Simulation summary

| formula | symmetry | functional | result |
|---|---|---|---|
| NiCoS2 | R-3m | PBEsol | magnetic moment 0.16 μB/atom |
| AuPClF3 | Pnma | r²SCAN+rVV10 | energy offset between the first and second valence bands 0.00 eV |